Simulation summary

cubic Al2Ti6O (Fm-3m, No. 225) by hybrid DFT (HSE06) -> unit cell volume 533.9 Å³, number of atoms in the cell 36
hexagonal dihafnium sulfide (Hf2S) (P6_3/mmc, No. 194) by SOGGA -> unit cell volume 111.9 Å³, number of atoms in the cell 6